monoclinic ordered In₀.₅Ga₀.₅Br₂ (P2/c, #13); a search for surface states (r2SCAN+rVV10) (remark: may differ on a face or cut of like energy); calculated in-gap extent of unoccupied surface states below the bulk CBM: 0.00 eV; calculated in-gap extent of occupied surface states above the bulk VBM: 0.00 eV; calculated energy range of the band gap covered by surface states: 0.00 eV